Computed values

VNiIrGa (space group I-4m2, tetragonal) by r2SCAN => modulus of elasticity in shear 80.0 GPa, E-modulus 215 GPa, negative ratio of transverse to axial strain 0.35, calculated density 11.9 g cm⁻³, bulk modulus −V(∂P/∂V) 231 GPa, universal elastic anisotropy index 0.78
Nb3Te4S2 (space group C2/m) by r2SCAN+rVV10 => modulus of elasticity in shear 25.4 GPa, E-modulus 61.8 GPa, negative ratio of transverse to axial strain 0.22, calculated density 6.35 g cm⁻³, bulk modulus −V(∂P/∂V) 30.4 GPa, universal elastic anisotropy index 2.4
AuAlTe$_{2}$ (space group Pccm, orthorhombic) by r2SCAN+rVV10 => modulus of elasticity in shear 11.5 GPa, E-modulus 28.9 GPa, negative ratio of transverse to axial strain 0.26, calculated density 6.42 g cm⁻³, bulk modulus −V(∂P/∂V) 15.9 GPa, universal elastic anisotropy index 3.2
NaBaFe$_{2}$F$_{9}$ (space group P2$_{1}$/c, monoclinic) by r2SCAN+U => modulus of elasticity in shear 21.7 GPa, E-modulus 57.3 GPa, negative ratio of transverse to axial strain 0.32, calculated density 4.22 g cm⁻³, bulk modulus −V(∂P/∂V) 52.6 GPa, universal elastic anisotropy index 0.28
Ti3Ni5 (space group P4/mmm) by r2SCAN => modulus of elasticity in shear 57.3 GPa, E-modulus 156 GPa, negative ratio of transverse to axial strain 0.36, calculated density 7.28 g cm⁻³, bulk modulus −V(∂P/∂V) 186 GPa, universal elastic anisotropy index 3.4
BaMgIn$_{11}$ (space group C2/m, monoclinic) by r2SCAN => modulus of elasticity in shear 7.8 GPa, E-modulus 21.9 GPa, negative ratio of transverse to axial strain 0.41, calculated density 6.59 g cm⁻³, bulk modulus −V(∂P/∂V) 38.4 GPa, universal elastic anisotropy index 1.0
Ti4ZnN2 (space group Cmcm) by r2SCAN => modulus of elasticity in shear 124 GPa, E-modulus 306 GPa
TiNbVSn (space group F-43m, cubic) by r2SCAN => modulus of elasticity in shear 59.9 GPa, E-modulus 157 GPa, negative ratio of transverse to axial strain 0.31, calculated density 7.44 g cm⁻³, bulk modulus −V(∂P/∂V) 135 GPa, universal elastic anisotropy index 0.78
Na4FeAl3O8 (space group P1) by r2SCAN => modulus of elasticity in shear 40 GPa, E-modulus 104 GPa
MoCoB2 (space group Pnma) by PBEsol => modulus of elasticity in shear 166 GPa, E-modulus 424 GPa
CuZr$_{2}$N$_{3}$ (space group R3m, rhombohedral) by r2SCAN => modulus of elasticity in shear 79 GPa, E-modulus 209 GPa
Ca$_{2}$VO$_{4}$Cl (space group Pbcm, orthorhombic) by r2SCAN => modulus of elasticity in shear 36.9 GPa, E-modulus 92.9 GPa, negative ratio of transverse to axial strain 0.26, calculated density 3.09 g cm⁻³, bulk modulus −V(∂P/∂V) 62.8 GPa, universal elastic anisotropy index 0.45 [experimental value: density 3.07 g/cm³ (spodiosite type, orthorhombic, X-ray)]
Ca$_{4}$MgGa$_{3}$ (space group P4/mmm, tetragonal) by r2SCAN => modulus of elasticity in shear 25.3 GPa, E-modulus 61.9 GPa, negative ratio of transverse to axial strain 0.22, calculated density 3.20 g cm⁻³, bulk modulus −V(∂P/∂V) 37.1 GPa, universal elastic anisotropy index 2.3
Co$_{3}$Ni (space group P-6m2, hexagonal) by r2SCAN => modulus of elasticity in shear 110 GPa, E-modulus 283 GPa, negative ratio of transverse to axial strain 0.29, calculated density 9.21 g cm⁻³, bulk modulus −V(∂P/∂V) 226 GPa, universal elastic anisotropy index 0.14
TiAgZn$_{6}$ (space group P4/mmm, tetragonal) by r2SCAN => modulus of elasticity in shear 48.2 GPa, E-modulus 125 GPa, negative ratio of transverse to axial strain 0.30, calculated density 7.73 g cm⁻³, bulk modulus −V(∂P/∂V) 105 GPa, universal elastic anisotropy index 0.80
Sr$_{3}$Cu$_{4}$Ge$_{4}$ (space group Immm, orthorhombic) by r2SCAN => modulus of elasticity in shear 37 GPa, E-modulus 94 GPa